Calculated properties

Within SevenNet-0 (machine-learned potential), K7Ag5Sb4O16 (P2) is found to have a cell volume V (32 atoms) of 521.7 Å³.
Ca3BBiO3 (P6_3/mmc) was studied in MACE-MPA-0+D3(BJ) (machine-learned potential), where its volume of the unit cell (Z = 2) equals 290.0 Å³.
olivine dilithium tetrachlorozincate was studied in DFT-r2SCAN, where its cell volume (Z = 4) equals 572.0 Å³.
HfTaZn (Ima2) was studied in r2SCAN+D3(BJ)-ATM+SOC, where its volume of the conventional unit cell (12 atoms) equals 210.9 Å³ and its volume per atom equals 17.57 Å³.
Within MACE-MPA-0+D3(BJ) (machine-learned potential), zinc tungsten oxide (ZnWO4) (P2/c) is found to have a cell volume V (12 atoms) of 136.4 Å³ and a volume per atom of 11.36 Å³.
LiCuClBr (R3m) was studied in DFT-PBE, where its unit cell volume (hexagonal axes, 12 atoms) equals 269.3 Å³.
Within r2SCAN+rVV10, Pt2SbTe (R3m) is found to have a volume of the unit cell (hexagonal axes) of 269.4 Å³ and a number of atoms in the cell of 12.
Within PET-OMat-S (machine-learned potential), In8N5P3 (P3m1) is found to have a volume of the conventional unit cell of 313.0 Å³ and a number of formula units Z of 1.